We ran r2SCAN meta-GGA on HoZn3P3 (P63/mmc) and found that its mean Bader atomic volume of holmium is 15.5 Å³, its mean Bader atomic volume of zinc is 14.3 Å³ and its mean Bader atomic volume of phosphorus is 25.3 Å³.